Task: estimate the TPSS result for Sr3CaRh6Mg2 (R3m) (remark: doubtful: it includes the strain energy of another functional's geometry).
Answer: energy of mixing from Ca2Rh3Mg and Sr2Rh3Mg in the R-3m structure 4.412 meV/atom